Computed values

With DFT (PBEsol), we obtain for CoFe3Pt2 (P2/m) a formation enthalpy of -0.11 eV/atom.

Calculations on B2Ga2Na2O7 (P-31c) with DFT (r2SCAN) yield a formation enthalpy of -2.29 eV/atom.

Calculations on Cl4Cs2Cu (Pnma) with LAK yield a formation enthalpy of -1.79 eV/atom.

With DFT (r2SCAN), we obtain for Ni6SiTi (Fm-3m) a formation enthalpy of -0.40 eV/atom.

Calculations on Cu3S2 (P-421m) with DFT (r2SCAN) yield a formation enthalpy of -0.27 eV/atom.

With r2SCAN+rVV10, we obtain for CsFeZrSe3 (P21/m) a formation enthalpy of -1.28 eV/atom.

With r2SCAN+rVV10, we obtain for Ba3Bi2S7 (C2/m) a formation enthalpy of -1.47 eV/atom.

Calculations on As2Fr4Zn (R-3m) with hybrid DFT (HSE06) yield a formation enthalpy of -0.43 eV/atom.